DFT results

## Nb2LiNaO6 in R3, #146
BLYP results
remark: doubtful: it includes the strain energy of another functional's geometry
energy of mixing from LiNbO3 and NaNbO3 in the R-3 structure: 8.885 meV/atom